1. monoclinic TeICl (P21/m): r²SCAN+D4 volume of the unit cell 199.3 Å³, number of formula units Z 2, volume per atom 33.21 Å³